RhH (space group Fm-3m), (111) surface, ending in H over Rh | DFT-r2SCAN | work function 5.43 eV
BaSb2Te4 (space group Cmcm) | r2SCAN+rVV10 | states at Fermi level with spin-orbit coupling 0.007 per eV per atom
Ce₂PO₂ (space group P3̄m1, #164) | DFT-r2SCAN | absorption of a small sphere in water (400 to 700 nm) 19 μm²/μm³ | absorption of a small sphere in water (700 to 1350 nm) 1.7 μm²/μm³
LaGaOSe₂ (space group P4/nmm, #129) | MACE-MPA-0 (machine-learned potential) | volume 21.3 Å³ per atom
Pt₃Ni₄Cu intermetallic (space group I4/mmm, #139), at 10 GPa | DFT-r2SCAN | net magnetic moment 0.50 μB per atom
AgScF₄ (silver scandium fluoride) (space group P2₁/c, #14) | DFT-r2SCAN | nearest neighbours (Sc–F) 1.97 Å | nearest neighbours (Ag–F) 2.30 Å
W2TaMo3 (space group Cmm2) | EAM (force field) | lowest optical phonon at the zone centre (negative if imaginary) 60.76 cm⁻¹
cubic AlSb | r2SCAN+rVV10, quasi-harmonic to first order | mean linear thermal expansion at 300 K by r2SCAN 4.3 10⁻⁶/K | mean linear thermal expansion from 300 to 1000 K by r2SCAN 4.9 10⁻⁶/K | mean Grüneisen parameter at 300 K by r2SCAN 0.57 | thermal pressure coefficient at 300 K by r2SCAN 0.73 MPa/K [measured: linear thermal expansion coefficient = 4 10⁻⁶/K (zincblende, 300 K), Grüneisen parameter = 0.6 (high-temperature value, thermal expansion)]
Ga₆Al₅ intermetallic (space group C2/m, #12) | DFT-r2SCAN | reflectance (450 nm) 87 % | reflectance (550 nm) 86 % | reflectance (633 nm) 86 % | reflectance (650 nm) 86 %
Ag₂Ta₄O₁₁ (silver tantalum oxide) (space group R3̄c, #167), neutral O vacancy (V_O), O-rich growth conditions, 12c site at fractional coordinates (0, 0, 0.09) | DFT-r2SCAN | unrelaxed formation energy 5.59 eV | change of net moment 0.0 μB
Ga3In4As4Sb3 (space group R3m) | DFT-r2SCAN | volume 28.7 Å³ per atom
AlInP₂(100) [zincblende (110)] covered by MnSb(101̄0) | r2SCAN+rVV10 (remark: this method failed a lab check: work of separation) | work of separation 1.36 J/m²
Ge₄RuP₄ (space group P1, #1), +3% biaxial strain parallel to (001) | DFT-PBEsol | energy relative to the unstrained cell 20.64 meV/atom | mean in-plane stress, positive in tension 5.905 GPa
Ca₂PdPt₃Zn₄ intermetallic (space group P4̄m2, #115) | DFT-r2SCAN | formation energy -0.74 eV per atom
LiAlS2 (space group I-42d) | DFT-PBEsol | formation energy -1.29 eV per atom
SiTe (space group Cmc21) | HSE06+D3 | calculated least direct gap 1.26 eV | calculated band gap with spin-orbit coupling 1.03 eV | density 4.89 g/cm³ | energy above competing phases 40 meV/atom [measured: SiTe (amorphous): optical gap = 1.24 eV (mobility edge to mobility edge transition, pump-probe reflectivity)]
Ag₂Te₃Mo₃O₁₆ (space group C2, #5), neutral Te self-interstitial (Teᵢ), 24-site supercell | DFT-HSE06 (remark: doubtful: differences from other cells or methods may come from unequal k-meshes, smearings or other settings) | largest spin moment on one atom 1.069 μB
Ba₃AsN (space group P6₃/mmc, #194), free carriers (electrons) | r2SCAN+SOC (remark: The undoped crystal's own electrons and holes change the coefficient by 10 μV/K or more up to 10¹⁸ per cm³ at 900 K, and the second set's often at heavier doping and lower temperature too. Those values hang on the gap, and on giving electrons and holes the same relaxation time. r2SCAN usually makes a gap too narrow. HSE06 gives these bands a gap of 1.40 eV) | highest power factor over relaxation time (300 K) 6.1 ×10¹⁰ W/(m K² s) | highest power factor over relaxation time (600 K) 20 ×10¹⁰ W/(m K² s) | highest power factor over relaxation time (900 K) 42 ×10¹⁰ W/(m K² s)
Zr2SeS2 (space group C2/m), (131) surface | DFT-r2SCAN | surface energy 0.56 J/m²
BaAu intermetallic (space group Pm3̄m, #221) | r2SCAN+D3(BJ) (remark: doubtful: it includes the strain energy of another functional's geometry) | formation energy -0.75 eV per atom
U₂SbN₂ (space group I4/mmm, #139) | DFT-r2SCAN | states at the Fermi level 0.47 per eV per atom
MgTlO6I (space group P312), neutral Tl interstitial, 27-atom cell, from the pure elements | DFT-PBEsol | formation energy 2.21 eV
SrGa₂PtO₆ (strontium gallium platinum oxide) (space group R3̄, #148) | DFT-PBEsol (remark: doubtful) | mean electron effective mass 1.81 electron masses
TlSbP₂S₆ (space group P2₁, #4), As-for-S substitution (As_S), 2a position with (x, y, z) = (0.17, 0.41, 0.52) | r2SCAN+rVV10 with HSE06 band edges | zero phonon line (hole capture at charge -2) 2.26 eV | relaxation energy (hole capture at charge -2) 0.62 eV | mean phonon energy (hole capture at charge -2) 16 meV | lower bound on the Huang Rhys factor (hole capture at charge -2) 39.0 | classical barrier to nonradiative capture (hole capture at charge -2) 1.09 eV | emission peak if radiative (hole capture at charge -2) 1.64 eV
Ca3Ni7Zn2 (space group R-3m) | DFT-r2SCAN | phonon energy below which half of the resistivity at 77 K lies 17 meV
CuMnSe2 (space group P-4m2) | DFT-HSE06 | calculated gap of one spin 3.19 eV
rock salt MgS (space group Fm3̄m, #225), start: r²SCAN | GW (G0W0@r2SCAN) | calculated band gap 4.76 eV
HfSe₂ (hafnium selenide) (space group R3̄m, #166) | r2SCAN+SOC (remark: The undoped crystal's own electrons and holes change the coefficient by 10 μV/K or more up to 10¹⁸ per cm³ at 600 K and up to 10¹⁹ at 900 K, and the second set's often at heavier doping and lower temperature too. Those values hang on the gap, and on giving electrons and holes the same relaxation time. r2SCAN usually makes a gap too narrow. HSE06 gives these bands a gap of 0.83 eV) | undoped Seebeck coefficient (a, 300 K) 167 μV/K | undoped Seebeck coefficient (a, 600 K) 15 μV/K | undoped Seebeck coefficient (a, 900 K) -40 μV/K | undoped Seebeck coefficient (c, 300 K) -658 μV/K | undoped Seebeck coefficient (c, 600 K) -246 μV/K | undoped Seebeck coefficient (c, 900 K) -87 μV/K
KNiAsO₄ (space group R3̄, #148), at 300 kelvin | r2SCAN+U | cubic forces at classical thermal displacements percent of harmonic 17 | four phonon percent of heat carrying phonons scattering 9 | tunnelling percent of conductivity 5
NiCr₅S₈ (nickel chromium sulfide) (space group P2/m, #10) | DFT-r2SCAN | net magnetic moment 1.00 μB per atom
alpha-Al2O3 (space group R-3c), Hf on Al's site next to interstitial H | DFT-HSE06 | net spin moment (charge +2) 0 μB | net spin moment (charge 0) 0 μB | net spin moment (charge -1) 1 μB | net spin moment (charge -2) 0 μB
TiNbAs (titanium niobium arsenide) (space group Pnma, #62) | DFT-r2SCAN | states at the Fermi level per eV per atom of its element (Ti 3d) 0.85 | states at the Fermi level per eV per atom of its element (Nb 4d) 0.46 | states at the Fermi level per eV per atom of its element (As 4s) 0.009 | states at the Fermi level per eV per atom of its element (As 4p) 0.072